Computed values

TaV in Pm-3m was studied in GGA-PBEsol, where its cell volume V equals 30.73 Å³ and its number of atoms in the cell equals 2.
Lu2HfIn5 in #65 was studied in r²SCAN, where its cell volume V equals 372.9 Å³ and its number of formula units Z equals 2.